DFT results

Formula	Space group	Method	Remark	Result
tetragonal URuGa$_{5}$	P4/mmm	HSE06	-	magnetic moment 0.00 μB per formula unit
tetragonal Sr$_{2}$CuO$_{3}$Cl	P4/nmm	r²SCAN+U+rVV10	-	net magnetic moment 0.00 μB/formula unit
LiBaIrH6	R3m	r²SCAN	-	total magnetic moment per formula unit 0.00 μB
orthorhombic LaIrO$_{3}$	Pnma	r²SCAN	-	total spin moment per formula unit 0.00 μB
tetragonal Ru$_{6}$CoNi$_{3}$	P4mm	vdW-DF-cx	doubtful; another spin order may be lower	magnetic moment 0.92 μB per formula unit
orthorhombic Mg$_{2}$MnPN$_{4}$	Fmm2	HISS	-	net moment 0.00 μB/formula unit
monoclinic Ba$_{2}$PaAs$_{3}$	C2/m	r²SCAN+rVV10	-	total spin moment per formula unit 0.00 μB
CaNi3Se4	P2/m	r²SCAN	-	net magnetic moment 0.00 μB per formula unit
orthorhombic YSc$_{3}$Cu$_{2}$	Pmc2$_{1}$	r²SCAN	-	total spin moment 1.66 μB per formula unit
monoclinic Li$_{3}$Mg$_{2}$NpO$_{6}$	C2/m	r²SCAN	-	total magnetic moment 2.00 μB per formula unit
rhombohedral Ir4BiPb3O14	R-3m, rhombohedral	r²SCAN	-	total moment μ$_{tot}$ 0.00 μB per formula unit
BeB2C2	Cc	r²SCAN	-	magnetic moment 0.00 μB/formula unit
rhombohedral SmLiSe2	R-3m, rhombohedral	r²SCAN+rVV10	4f moments left out	magnetic moment 0.00 μB per formula unit
orthorhombic Ag$_{3}$Ru$_{4}$Te$_{8}$SeCl	Pmn2$_{1}$	r²SCAN	-	magnetic moment 0.00 μB/formula unit
hexagonal Ba$_{3}$AsN	P6$_{3}$/m	HSE06	-	net moment 0.00 μB/formula unit
orthorhombic Sr$_{2}$Au$_{3}$Ga$_{2}$	Cmcm	r²SCAN	-	net magnetic moment 0.00 μB per formula unit
monoclinic Cs$_{2}$TlF$_{5}$	C2/m	r²SCAN	-	total magnetic moment 0.00 μB per formula unit
rhombohedral P$_{4}$N$_{3}$Cl$_{11}$	R3	r²SCAN+rVV10	-	total moment μ$_{tot}$ 0.00 μB per formula unit
hexagonal RbSc$_{3}$Se$_{4}$	P6$_{3}$/mmc	r²SCAN	-	magnetic moment 0.00 μB/formula unit
monoclinic Mn$_{4}$Co$_{8}$Al$_{2}$SnSi	C2/m	SOGGA	another spin order may be lower	net moment per formula unit 18.01 μB
VPd5Au2	I4/mmm	r²SCAN	-	total magnetic moment 0.00 μB per formula unit
CdClF	P213	BEEF-vdW	-	total magnetic moment 0.00 μB per formula unit
monoclinic PdFe$_{8}$Pt$_{3}$	P2/m	OFR2	another spin order may be lower	total spin moment 23.77 μB/formula unit
monoclinic Sr$_{2}$VO$_{4}$F	P2$_{1}$/c	r²SCAN	-	total magnetic moment 0.00 μB per formula unit
monoclinic Cd$_{2}$MnI$_{2}$Cl$_{4}$	C2/m	LDA	another spin order may be lower	magnetic moment 5.00 μB per formula unit
tetragonal Hg$_{2}$Zn$_{5}$Al$_{2}$Se$_{6}$S$_{4}$	P$\bar{4}$m2	r²SCAN+rVV10	-	net magnetic moment per f.u. 0.00 μ_B
rhombohedral Pt$_{2}$Te$_{3}$	R$\bar{3}$m	r²SCAN+rVV10	-	total magnetic moment per formula unit 0.00 μB
tetragonal Ni$_{5}$Co$_{2}$Sn	I4/mmm	HSE06	another spin order may be lower	magnetic moment 6.50 μB per formula unit
tetragonal Fe$_{3}$PtPd$_{2}$	P4/mmm	LDA (VWN)	-	magnetic moment 9.74 μB per formula unit
B2 cobalt aluminide	Pm$\bar{3}$m	r²SCAN	-	magnetic moment 0.00 μB per formula unit
tetragonal CrAuAl$_{2}$	P4/mmm	r²SCAN	-	magnetic moment per formula unit 0.00 μB
rhombohedral Co$_{2}$AlRh$_{3}$S$_{8}$	R$\bar{3}$m	r²SCAN+rVV10	-	total spin moment 0.00 μB/formula unit